Calculated properties

With r2SCAN+rVV10, we obtain for the (130) surface of Cd3Te2Se [Imm2] a surface energy per unit area of 0.47 J/m².
Calculations on a neutral O vacancy in NbO(AsO4) [P4/n] with r2SCAN yield a change in net magnetic moment per vacancy of 0.00 μ_B.